DFT results

PaFeRbO₅ in #15
functional: r2SCAN+U
unit-cell volume: 550.4 Å³
number of formula units Z: 4

GaSr₂Ge in #38
functional: PET-MAD-S 1.6 (machine-learned potential)
unit-cell volume (8 atoms): 237.1 Å³
volume per atom: 29.64 Å³

PbNaKPN in #25
functional: PET-MAD-S 1.6 (machine-learned potential)
unit-cell volume: 130.8 Å³
number of atoms in the cell: 5
volume per atom: 26.15 Å³

TeO₂ in #26
functional: HSE06+D3
unit-cell volume: 187.0 Å³
number of formula units Z: 4
volume per atom: 15.58 Å³

TiCdKCl₆ in #15
functional: r2SCAN+U+rVV10
unit-cell volume: 994.0 Å³
number of atoms in the cell: 36

InB3P2Sb2 in P3m1
functional: PET-OMat-S (machine-learned potential)
unit-cell volume (Z = 1): 146.8 Å³

TlSe-type In₀.₅Ga₀.₅Te
functional: MACE-MPA-0 (machine-learned potential)
unit-cell volume: 502.6 Å³
number of atoms in the cell: 16

TaCo2In in Fm-3m
functional: DFT-r2SCAN
unit-cell volume: 230.1 Å³
number of formula units Z: 4

Cu₄NaS₄ in #164
functional: DFT-r2SCAN
unit-cell volume (9 atoms): 150.9 Å³

Sc₃Na₂RbS₆ in #8
functional: DFT-r2SCAN
unit-cell volume: 531.2 Å³
number of atoms in the cell: 24

dhcp La in P63/mmc
functional: DFT-r2SCAN
unit-cell volume (4 atoms): 149.4 Å³

Au2PdInSb in P3m1
functional: DFT-r2SCAN
unit-cell volume: 108.5 Å³
number of formula units Z: 1
volume per atom: 21.70 Å³

CSCl6 in P-1
functional: r2SCAN+D4
unit-cell volume (16 atoms): 419.7 Å³

IrAl3 in Pm-3m
functional: DFT-PBEsol
unit-cell volume (Z = 1): 56.98 Å³

CaCdFe2Ge4O12 in C2
functional: DFT-r2SCAN
unit-cell volume: 483.6 Å³
number of formula units Z: 2

Hg₄S₂SeTe in #121
functional: vdW-DF3-opt2
unit-cell volume: 471.2 Å³
number of formula units Z: 2

CoCa₂SiO₆ in #14
functional: r2SCAN+U
unit-cell volume (20 atoms): 193.0 Å³

VRhO₄ in #2
functional: DFT-r2SCAN
unit-cell volume: 119.2 Å³
number of atoms in the cell: 12

V₆N in #162
functional: DFT-PBEsol
unit-cell volume: 84.88 Å³
number of formula units Z: 1

cubic SnMg₂
functional: MACE-MPA-0 (machine-learned potential)
unit-cell volume (Z = 4): 310.9 Å³

WMo₂TaN₂ in #99
functional: SevenNet-l3i5 (machine-learned potential)
unit-cell volume: 74.42 Å³
number of atoms in the cell: 6

TlKCl₄ in #14
functional: DFT-r2SCAN
unit-cell volume (Z = 2): 368.3 Å³

ψ-In₂Au₃
functional: r2SCAN+rVV10
unit-cell volume: 104.0 Å³
number of formula units Z: 1
volume per atom: 20.81 Å³

EuTiO3 in Pm-3m
functional: DFT-PBEsol
unit-cell volume (5 atoms): 58.36 Å³

AgTmBaSe₃ in #63
functional: r2SCAN+rVV10
unit-cell volume: 627.1 Å³
number of formula units Z: 4

Cd₆S₂SeTe₃ in #156
functional: DFT-r2SCAN
unit-cell volume (Z = 1): 368.7 Å³

HfCrN2 in P4/mmm
functional: DFT-PBE
unit-cell volume: 42.66 Å³
number of atoms in the cell: 4
volume per atom: 10.66 Å³

Nb₂MgCa₃N₆ in #1
functional: DFT-PBEsol
unit-cell volume: 173.6 Å³
number of formula units Z: 1

ScS₂ in #62
functional: r2SCAN+rVV10
unit-cell volume (Z = 8): 516.7 Å³

PtSSe in #12
functional: DFT (LDA)
unit-cell volume (Z = 4): 218.8 Å³

Pb2ZrNbO6 in Fm-3m
functional: MACE-MPA-0 (machine-learned potential)
unit-cell volume: 573.4 Å³
number of formula units Z: 4

InAuSn in F-43m
functional: HSEsol
unit-cell volume (Z = 4): 283.2 Å³